NiTa2V3 (space group R-3m); PBEsol+DMFT; largest paramagnetic-state d-shell local moment at long times 0.219 μ_B; largest unscreened (instantaneous) d-shell local moment 1.876 μ_B; mass enhancement factor 1.221
Fe4Pd3Pt (space group Cmmm), neutral missing Pd atom (v_Pd) (site 1 of 3), 32-site supercell; PBEsol+DMFT; largest paramagnetic-state d-shell local moment at long times 2.807 μ_B; largest unscreened (instantaneous) d-shell local moment 2.955 μ_B
As2Fe3 (space group P-3m1); PBEsol+DMFT; largest paramagnetic-state d-shell local moment at long times 0.840 μ_B; largest unscreened (instantaneous) d-shell local moment 1.860 μ_B; mass enhancement factor 1.812
Co2Ir2Rh (space group P4/n), 2 + 2 superlattice; PBEsol+DMFT; largest paramagnetic-state d-shell local moment at long times 0.818 μ_B; largest unscreened (instantaneous) d-shell local moment 1.666 μ_B; mass enhancement factor 1.922
ordered LaCo2As0.5P1.5 (space group Amm2); PBEsol+DMFT; largest paramagnetic-state d-shell local moment at long times 0.384 μ_B; largest unscreened (instantaneous) d-shell local moment 1.416 μ_B; mass enhancement factor 1.623
Mn7Os (space group I4/mmm); PBEsol+DMFT; largest paramagnetic-state d-shell local moment at long times 0.941 μ_B; largest unscreened (instantaneous) d-shell local moment 2.234 μ_B; mass enhancement factor 1.935
Al4Co2Ir (space group R-3m); PBEsol+DMFT; largest paramagnetic-state d-shell local moment at long times 0.184 μ_B; largest unscreened (instantaneous) d-shell local moment 1.325 μ_B; mass enhancement factor 1.305
Al2GeMn (space group Cmcm), biaxial ε∥ = +3%, (010) plane; PBEsol+DMFT; largest paramagnetic-state d-shell local moment at long times 0.367 μ_B; largest unscreened (instantaneous) d-shell local moment 1.917 μ_B; mass enhancement factor 1.367
CGaNb2 MAX phase, Sc-on-Nb substitution (Sc_Nb), site fraction 1/16; PBEsol+DMFT; largest paramagnetic-state d-shell local moment at long times 0.098 μ_B; largest unscreened (instantaneous) d-shell local moment 1.694 μ_B
Mg3Se8V2 (space group R-3m); PBEsol+DMFT; largest paramagnetic-state d-shell local moment at long times 0.072 μ_B; largest unscreened (instantaneous) d-shell local moment 1.776 μ_B
PdS2 (space group Pnnm); PBEsol+DMFT; largest paramagnetic-state d-shell local moment at long times 0.112 μ_B; largest unscreened (instantaneous) d-shell local moment 0.908 μ_B; mass enhancement factor 1.148
As4Cu2Fe2Sr3 (space group P-3m1); PBEsol+DMFT; largest paramagnetic-state d-shell local moment at long times 2.594 μ_B; largest unscreened (instantaneous) d-shell local moment 2.797 μ_B
LaNiSb2 (space group P4/nmm), -0.5% biaxial strain in the (110) plane; PBEsol+DMFT; largest paramagnetic-state d-shell local moment at long times 0.076 μ_B; largest unscreened (instantaneous) d-shell local moment 0.956 μ_B; mass enhancement factor 1.198
NbNi (space group P4/mmm); PBEsol+DMFT; largest paramagnetic-state d-shell local moment at long times 0.138 μ_B; largest unscreened (instantaneous) d-shell local moment 1.744 μ_B; mass enhancement factor 1.267
MnPd5 (space group P-62m); PBEsol+DMFT (remark: not the ground state); largest paramagnetic-state d-shell local moment at long times 4.142 μ_B; largest unscreened (instantaneous) d-shell local moment 4.216 μ_B
(0001)-oriented Fe surface (space group R-3m), slab thickness = 3.9 Å; PBEsol+DMFT; largest paramagnetic-state d-shell local moment at long times 0.789 μ_B; largest unscreened (instantaneous) d-shell local moment 2.019 μ_B; mass enhancement factor 2.044